Calculated properties

Calculations on Mg₂PN₃ in Cmc2₁ with PET-OMAD-S (machine-learned potential) yield an average linear CTE at 300 K of 4.106 ppm/K, a Grüneisen γ(300 K) of 0.747, a C_p at 300 K of 97.20 J/(mol K) and an entropy at 298.15 K of 77.34 J/(mol K).